Calculated properties

[r2SCAN+rVV10] InHfPSe6 in P21/m: total moment μ_tot = 0.00 μB per formula unit
[r2SCAN+rVV10] potassium copper manganese selenide K₂CuMnSe₄ in Fddd: net moment per formula unit = 2.0 μB
[DFT (PBE)] rubidium gadolinium telluride RbGdTe₄ in P4/nbm: net moment = 0.00 μB/formula unit
[r2SCAN+rVV10] W3Se6S4 in C2: magnetic moment = 0.00 μB per formula unit
[DFT-LDA] magnesium nickel bromide Mg₂NiBr₆ in C2/m (remark: other calculations of this phase find no net moment): net moment per formula unit = 2.00 μB
[DFT (r2SCAN)] barium strontium oxide Ba₃Sr₄O₇ in Immm: total spin moment = 0.00 μB/formula unit
[DFT (r2SCAN)] D8₈ Mn₅Si₃: magnetic moment per formula unit = 14.03 μB
[DFT-LDA] Pd-Fe compound PdFe₂ in P3̄m1 (remark: another spin order may be lower): net magnetic moment = 5.88 μB per formula unit
[DFT (r2SCAN)] Ti12Tl5C8 in P-6m2: total spin moment per formula unit = 0.00 μB
[r2SCAN+rVV10] Cl₂FGeRb in Cm: magnetic moment per formula unit = 0.00 μB
[DFT (r2SCAN)] Y-Mo compound YMo in P4/nmm: total spin moment = 0.00 μB/formula unit
[AM05] cubic LaFeO3 in Pm-3m (remark: another spin order may be lower): magnetic moment = 2.75 μB per formula unit